First-principles data

Within mBJ, RbCs2OCl (No. 127) is found to have a strong optical absorption onset E_onset at 10 μm⁻¹ of 5.107 eV, a reflectance at 589 nm of 5.599 %, a real refractive index (589 nm) of 1.620, an absorption index k at 589 nm of 0.000, a real refractive index (193 nm) of 1.799 and an absorption index k at 193 nm of 0.260.
Within r2SCAN meta-GGA, YIr2Si2 (I4/mmm) is found to have a F_vib(50 K) of 42 meV atom⁻¹, a F_vib(100 K) of 39 meV atom⁻¹, a F_vib(200 K) of 25 meV atom⁻¹, a F_vib(298 K) of 0.0 meV atom⁻¹, a F_vib(600 K) of -115 meV atom⁻¹ and a F_vib(1000 K) of -327 meV atom⁻¹.
LiFeHP2O7 (No. 2) was studied in r2SCAN+U, where its mh* (∥ c) equals 44 mₑ.
MnAs2O6 (No. 193) was studied in r2SCAN+U, where its mass per unit volume equals 5.24 g cm⁻³ and its energy above the convex hull of competing phases equals 11 meV atom⁻¹.
Ni on Mg's site in Bi2Mg4O9 (P-3c1) (site 4d at 1/3 2/3 0.02) was studied in HSE06 hybrid DFT, where its E(2+/+) - E_VBM equals 0.69 eV, its E_CBM - E(2+/+) equals 2.16 eV, its E(+/0) - E_VBM equals 1.18 eV and its E_CBM - E(+/0) equals 1.67 eV.
BaHfRuAs2 (No. 119) was studied in SevenNet-0 (machine-learned potential), where its V/N equals 23.6 A^3/atom.
Within r2SCAN meta-GGA, Pd3AuAl4 (R3) (remark: metallic, and in good metals electrons carry most of the heat) is found to have a Pugh's ductility index (B/G) of 2.27, a vl of 5.41 km s⁻¹, a shear sound velocity of 2.85 km s⁻¹, a Debye sound velocity vD of 3.18 km s⁻¹, a Debye temperature θD of 386 K and a minimum phonon thermal conductivity of 1.0 W/(m K).
Within r2SCAN+rVV10, the La6OsI10 (011) surface (No. 2) (I-terminated, with I (out of LaI), I, La (out of LaI), La and La beneath, from the bulk band edges) is found to have a valence band maximum below the vacuum level of 4.08 eV.